crystal & space group & method & mean hole mass [mₑ] \\
\hline
Ba₂Sr₄Cd₃Mo₃O₁₈ & P3̄, trigonal & r2SCAN+rVV10, without spin-orbit coupling, averaged at 300 K, over all directions & 1.33 \\
AgBO₂ & Cc, monoclinic & r2SCAN, averaged at 300 K, over all directions & 1.20 \\